Computed values

MnTiF7 (Imma) by r2SCAN+U => cell volume V 519.5 Å³, number of atoms in the cell 36, volume per atom 14.43 Å³
Ta4TiVO12 (Cm) by MACE-MPA-0 (machine-learned potential) => cell volume V (Z = 2) 426.8 Å³
SiWN2 (P3m1) by DFT-PBE => cell volume V (Z = 1) 42.30 Å³
Sr2HoNbO6 (Fm-3m) by DFT-r2SCAN => cell volume V (40 atoms) 576.4 Å³, volume per atom 14.41 Å³
WReO6 (P4/mmm) by DFT-PBEsol => cell volume V (Z = 1) 107.0 Å³
ScRh3 (Pm-3m) by RPBE => cell volume V (4 atoms) 61.88 Å³
B2PN (P-4m2) by PET-OMAD-S (machine-learned potential) => cell volume V (4 atoms) 34.61 Å³
ScGa2N3 (Cmc2_1) by DFT-PBEsol => cell volume V 292.8 Å³, number of formula units Z 4, volume per atom 12.20 Å³
sodium chloride by PET-OMat-S (machine-learned potential) => cell volume V (Z = 4) 184.7 Å³
TaPtCuZn (F-43m) by DFT-r2SCAN => cell volume V 234.4 Å³, number of atoms in the cell 16
yttrium sulfide (P-3m1) by DFT-r2SCAN => cell volume V 117.5 Å³, number of formula units Z 1, volume per atom 23.49 Å³
RbTl4Br5 (C2/m) by DFT-r2SCAN => cell volume V (40 atoms) 1526 Å³
CdGa4As4S (R3m) by DFT-r2SCAN => cell volume V (hexagonal axes, Z = 3) 696.3 Å³
Ag2NiSn (P4/nmm) by DFT-PBEsol => cell volume V (Z = 2) 128.9 Å³
L12 PtCu3 by DFT-PBE => cell volume V 51.80 Å³, number of formula units Z 1
Na3LaBi2S6 (C2/m) by DFT-r2SCAN => cell volume V 586.6 Å³, number of formula units Z 2, volume per atom 24.44 Å³
PtPN (P2_13) by DFT-HSE06 => cell volume V (Z = 4) 144.6 Å³
CsKCd2P2 (P-3m1) by DFT-PBEsol => cell volume V 176.2 Å³, number of atoms in the cell 6
AgCuSb (P4/nmm) by DFT-r2SCAN => cell volume V 113.1 Å³, number of formula units Z 2
PtCu2 (C2/m) by DFT-HSE06 => cell volume V 157.4 Å³, number of formula units Z 4
HgZn4S4Te (Cm) by DFT-PBEsol => cell volume V 437.5 Å³, number of atoms in the cell 20, volume per atom 21.87 Å³
In6PAs5 (Cm) by GFN1-xTB (tight binding) => cell volume V 667.7 Å³, number of formula units Z 2, volume per atom 27.82 Å³
Na2NiO2 (R-3m) by DFT-PBEsol => cell volume V (hexagonal axes) 203.7 Å³, number of formula units Z 3
La8Te3S9 (C2) by DFT-r2SCAN => cell volume V 1344 Å³, number of formula units Z 2
GeSiO4 (P-42_1m) by PET-OMat-S (machine-learned potential) => cell volume V 106.4 Å³, number of formula units Z 2
Li2AgIrCl6 (P-3m1) by DFT-PBEsol => cell volume V 278.3 Å³, number of atoms in the cell 10, volume per atom 27.83 Å³
cubic cesium lead chloride (Pm-3m) by DFT (LDA) => cell volume V (Z = 1) 167.1 Å³, volume per atom 33.42 Å³
MnS (I-4m2) by PET-OMat-S (machine-learned potential) (remark: doubtful) => cell volume V 90.42 Å³, number of atoms in the cell 4
Pd2CuAu (P4/mmm) by DFT-PBEsol => cell volume V (Z = 1) 57.40 Å³
InGa2As3 (C222_1) by PET-OMAD-S (machine-learned potential) => cell volume V 587.0 Å³, number of formula units Z 4
RbCu2OsCl8 (P-1) by r2SCAN+rVV10 => cell volume V 300.4 Å³, number of atoms in the cell 12
Sc4GaAsSe2 (P2/m) by DFT-r2SCAN => cell volume V (Z = 1) 165.7 Å³